Calculated properties

r²SCAN+rVV10 predicts that RbAcSnS3 [P21/m] has a main component V_zz of the EFG tensor at Rb of -3.30 ×10²¹ V/m², a (V_xx − V_yy)/V_zz at the Rb site of 0.27, a Rb quadrupolar coupling constant C_Q (absolute value) of 10.7 MHz, a highest NQR transition frequency for Rb of 5.39 MHz, a main component V_zz of the EFG tensor at Ac of 20.1 ×10²¹ V/m² and a (V_xx − V_yy)/V_zz at the Ac site of 0.80.
r²SCAN+rVV10 gives HgGeS3 [P-1] a main component V_zz of the EFG tensor at Ge of 5.32 ×10²¹ V/m², a (V_xx − V_yy)/V_zz at the Ge site of 0.45, a Ge quadrupolar coupling constant C_Q (absolute value) of 25.2 MHz and a highest NQR transition frequency for Ge of 4.14 MHz.